First-principles data

crystal & space group & theory & result \\
\hline
Ba$_2$Zn$_2$SiSn & P-6m2 & r2SCAN+SOC & unit cell volume 176.3 Å³; number of formula units Z 1 \\
IrBeB & Pnma & HSE06 & unit cell volume 118.3 Å³; number of formula units Z 4; volume per atom 9.860 Å³ \\
zinc aluminum selenide (ZnAl$_2$Se$_4$) & R-3m & HSE06+D3 & unit-cell volume (hexagonal axes, 21 atoms) 495.2 Å³ \\
intermetallic Ag$_3$Al & Imm2 & SOGGA & volume of the unit cell 128.2 Å³; number of formula units Z 2; volume per atom 16.02 Å³ \\